Task: estimate the HSE result for a 2D slab of GeBiSbTe₄ (remark: doubtful).
Answer: electron affinity 4.8 eV

Task: estimate the GGA-PBEsol result for a 2D slab of AlSe.
Answer: electron affinity 3.9 eV

Q: What does GGA-PBEsol give for the scheelite WSrO₄(101) surface (t_film = 9.8 Å)?
A: The surface electron affinity is 1.2 eV.

Q: What does r²SCAN give for the V₄NiS₈(31-2) surface (#12) (S termination above S and 2 V, from the bulk band edges)?
A: The surface electron affinity is 5.4 eV.

Q: What does r²SCAN give for the Sn₂MgO₃(101) surface (#62) (Sn (out of SnO) termination above O (out of Sn₂O), Sn, O, Mg, O, 2 Sn (out of Sn₂O), O (out of SnO) and O, from the bulk band edges)?
A: The surface electron affinity is 3.7 eV.

Q: What does r²SCAN+U give for the UNa₂F₆(10-10) surface (#147) (a half-occupied layer of Na termination above 2 F, from the bulk band edges)?
A: The surface electron affinity is 3.1 eV.

Q: What does r²SCAN give for the diopside-type MgCaGe₂O₆(110) surface (O termination above Ca, from the bulk band edges)?
A: The surface electron affinity is 3.1 eV.

Task: estimate the r²SCAN result for the Cd₃B₂O₆(010) surface (#58) (O termination above B, 2 O and 3 Cd, from the bulk band edges).
Answer: surface electron affinity 5.9 eV

Task: estimate the GGA-PBEsol result for the SnCd₂S₂Se(11-20) surface (#156) (t_film = 4.0 Å).
Answer: surface electron affinity 3.5 eV

Q: What does HSE give for the Ba₇PdB₆O₁₈(10-11) surface (#148) (B termination above O, from the bulk band edges)?
A: The surface electron affinity is 3.5 eV.

Q: What does HSE give for the BaSeF₆(01-12) surface (#166) (F termination above 2 F, from the bulk band edges)?
A: The surface electron affinity is 2.6 eV.

Q: What does r²SCAN give for the GaLi₃Cs₂O₄(001) surface (#72) (a half-occupied layer of Cs termination above 2 O, from the bulk band edges)?
A: The surface electron affinity is -2.3 eV.

Task: estimate the r²SCAN result for the (100) surface of zinc-blende GeSi (F-43m) (ending in Ge over Si, from the bulk band edges).
Answer: surface electron affinity 4.1 eV

Q: What does r²SCAN give for the Ga₂SrAs₂(001) surface (#10) (Ga termination above As, from the bulk band edges)?
A: The surface electron affinity is 3.2 eV.

Q: What does GGA-PBEsol give for neutral Se on the S site (site 2 of 5) in a sheet of TiHf₂S₅Se (simulation box of 27 atoms)?
A: The electron affinity is 5.5 eV.

Task: estimate the r²SCAN result for the KClO₃(011) surface (#62) (O termination above O and Cl, from the bulk band edges).
Answer: surface electron affinity 0.8 eV

Task: estimate the LDA result for the (10-10) surface of ScAl5N6 (P31m) (4.8 Å film).
Answer: surface electron affinity 3.6 eV

Q: What does HSE give for the VO₅As(100) surface (#62) (O termination above O₂As, from the bulk band edges)?
A: The surface electron affinity is 6.5 eV.

Task: estimate the r²SCAN result for the V₂MgAg₂BaO₈(0001) surface (#147) (a half-occupied layer of Ba termination above O, from the bulk band edges).
Answer: surface electron affinity 1.9 eV

Q: What does GGA-PBEsol give for a neutral Te vacancy in a sheet of InTe (36-atom cell)?
A: The electron affinity is 4.6 eV.

Q: What does HSE give for the (01-12) surface of CaCN2 (R-3m) (ending in N over CaC, from the bulk band edges)?
A: The surface electron affinity is 0.6 eV.

Task: estimate the HSE result for the α-CoNaO₂(11-20) surface (t_film = 5.8 Å) (remark: doubtful).
Answer: surface electron affinity 2.8 eV

Q: What does HSE give for the (100) surface of ScIn(AsO4)2 (I-4m2) (ending in 2 O over ScInAs2O4, from the bulk band edges)?
A: The surface electron affinity is 4.5 eV.

Task: estimate the r²SCAN result for the Rb₂CsSiF₇(210) surface (#127) (CsF (out of CsSiF) termination above 2 F, Rb, F, Rb, Si (out of CsSiF), F and F, from the bulk band edges).
Answer: surface electron affinity -0.9 eV

Task: estimate the HSE result for the ordered Ga₀.₅Al₀.₅Sb(01-18) surface (#160) (GaAlSb₂ termination above GaAlSb₂, from the bulk band edges).
Answer: surface electron affinity 3.9 eV

Task: estimate the rVV10 result for a sheet of NiO2 (R-3m) (3 layers).
Answer: surface electron affinity 7.2 eV

Q: What does r²SCAN give for the Bi₂RuNaO₆(001) surface (#14) (t_film = 16.0 Å) (remark: not the ground state)?
A: The surface electron affinity is 4.1 eV.

Task: estimate the HSE result for the ordered Cd₀.₇₅Zn₀.₂₅O(110) surface (#31) (Cd termination above O and Cd, from the bulk band edges).
Answer: surface electron affinity 5.0 eV

Q: What does HSE give for the SnCu₂BaSeS₃(1-10) surface (#1) (Cu termination above 2 S, from the bulk band edges)?
A: The surface electron affinity is 3.9 eV.

Task: estimate the GGA-PBEsol result for a 2D slab of MoSSe (remark: doubtful).
Answer: electron affinity 4.3 eV

Task: estimate the r²SCAN result for the NbCuO₃F(100) surface (#2) (F termination above CuNbO₂, from the bulk band edges).
Answer: surface electron affinity 5.8 eV

Task: estimate the rev-vdW-DF2 result for the In₅NP₂Sb₂(11-20) surface (#160) (t_film = 4.2 Å).
Answer: surface electron affinity 3.9 eV